First-principles data

(110)-oriented Ag<sub>2</sub>In<sub>2</sub>HfTiS<sub>8</sub> surface in P222<sub>1</sub>, slab: large by the study of adsorption in HSE06+D4 (starting from r²SCAN+rVV10's structures) => adsorption energy of CO by HSE06+D4 -0.69 eV